{"formula": "ScRuPdGa", "sg": "F-43m", "xc": "r2SCAN meta-GGA", "perceptual lightness L*": 72, "a* coordinate in CIELAB color space": 3, "CIELAB b*": -2, "metric chroma C*ab": 4}
{"formula": "tetragonal NbAs(103) on orthorhombic Sr2Si(001)", "xc": "r2SCAN+rVV10 with HSE06 band edges", "remark": "this method failed a lab check: a barrier's change between two metals on one substrate", "electron Schottky barrier [eV]": 0.389, "hole Schottky barrier [eV]": 0.403}